{"formula": "NiAs-type BaO", "sg": "P63/mmc", "case": "temperature: 1000, phases: crystal", "xc": "r2SCAN", "volume of the crystal at 1000 K, by ab initio dynamics [Å³ per atom]": 21.72}